DFT results

Calculations on orthorhombic ordered In0.2Al0.8N (Imm2) with PBEsol yield a bulk modulus B0 of 186 GPa. With r²SCAN+rVV10, we obtain for monoclinic Y6SiTe5 (C2/m) an elastic constant C11 of 109 GPa, an elastic constant C12 of 36.2 GPa, an elastic constant C13 of 48.6 GPa, an elastic constant C22 of 108 GPa, an elastic constant C23 of 49.1 GPa and an elastic constant C33 of 95.4 GPa.